First-principles data

According to DFT (r2SCAN), Ce$_{2}$HfTiN$_{5}$ (space group Cmc2$_{1}$, orthorhombic) has a N(E$_{F}$) with SOC of 0.52 per eV per atom.